Simulation summary

rhombohedral B₄NPAs₂ (space group R3m) / GGA-PBEsol / volume of the unit cell (hexagonal axes) 269.7 Å³ / number of atoms in the cell 24
Mg2ZnSe2Te (space group I-4m2) / GGA-PBEsol / volume of the unit cell 323.9 Å³ / number of atoms in the cell 12
hexagonal BeIn₂P₂S (space group P6̄m2) / r²SCAN / volume of the unit cell 136.5 Å³ / number of atoms in the cell 6
orthorhombic Zr₃Rh₂CuSn₃ (space group Imm2) / r²SCAN / volume of the unit cell 373.3 Å³ / number of formula units Z 2 / volume per atom 20.74 Å³
tetragonal BaCu₂Cd(CN)₄ (space group P4/mmm) / r²SCAN / volume of the unit cell (12 atoms) 238.1 Å³
tetragonal CuMoFe₂Pt₄ (space group P4/mmm) / EAM (force field) / volume of the unit cell (Z = 1) 108.4 Å³
Sc2Ga5O10 (space group R-3m) / GGA-PBEsol / volume of the unit cell (hexagonal axes, 51 atoms) 576.8 Å³ / volume per atom 11.31 Å³
triclinic Sr₆MnIn(BO₃)₆ (space group P1̄) / r²SCAN+U / volume of the unit cell 385.9 Å³ / number of atoms in the cell 32 / volume per atom 12.06 Å³
Ba3Mn2O5F2 (space group I4/mmm) / r²SCAN+U / volume of the unit cell 356.2 Å³ / number of formula units Z 2
cubic AlP / GGA-PBE / volume of the unit cell 166.9 Å³ / number of atoms in the cell 8
beta-Na₂S₂ (space group P6₃/mmc) / r²SCAN / volume of the unit cell (Z = 2) 175.8 Å³
fcc Cu / r²SCAN / volume of the unit cell 46.03 Å³ / number of atoms in the cell 4 / volume per atom 11.51 Å³
tetragonal Cs₂ICl (space group P4/mmm) / LDA / volume of the unit cell 150.8 Å³ / number of formula units Z 1
Mg2CdZnO4 (space group R3m) / PBEsol+D3(BJ) / volume of the unit cell (hexagonal axes) 244.1 Å³ / number of formula units Z 3
tetragonal SrSi₆ (space group P4/mmm) / GGA-PBEsol / volume of the unit cell (Z = 1) 131.6 Å³
cubic YNiSb (space group F4̄3m) / LDA / volume of the unit cell 239.5 Å³ / number of atoms in the cell 12
tetragonal Ti₄PdZn (space group P4/mmm) / HSE06 / volume of the unit cell 96.00 Å³ / number of formula units Z 1
MgSc2O (space group R-3m) / HSE06 / volume of the unit cell (hexagonal axes) 206.3 Å³ / number of atoms in the cell 12
Y2Ga2Ti2N (space group I4/mmm) / PET-MAD-S 1.6 (machine-learned potential) / volume of the unit cell 315.6 Å³ / number of formula units Z 2 / volume per atom 22.54 Å³
tetragonal Al₂Y (space group I4/mmm) / revTPSS / volume of the unit cell (Z = 2) 124.2 Å³
TiNiSi3 (space group Cmmm) / HSE06 / volume of the unit cell 279.3 Å³ / number of atoms in the cell 20 / volume per atom 13.96 Å³
L12 FePd₃ / GGA-PBE / volume of the unit cell 58.88 Å³ / number of formula units Z 1 / volume per atom 14.72 Å³
ScMn6Si6 (space group P6/mmm) / r²SCAN / volume of the unit cell (13 atoms) 168.7 Å³ / volume per atom 12.98 Å³
MgMnTe2 (space group Cm) / SevenNet-l3i5 (machine-learned potential) / volume of the unit cell (8 atoms) 268.3 Å³ / volume per atom 33.54 Å³